{"compound": "BeTa", "space_group": "Cmcm", "method": "SCAN", "D(E) averaged from about 0.2 eV below to about 0.2 eV above E_F [states/eV per atom]": 0.650, "mean carrier speed at the Fermi energy [10⁵ m/s]": 4.604}
{"compound": "IrRhAl2", "space_group": "Fm-3m", "method": "BEEF-vdW", "D(E) averaged from about 0.2 eV below to about 0.2 eV above E_F [states/eV per atom]": 0.334, "mean carrier speed at the Fermi energy [10⁵ m/s]": 4.457}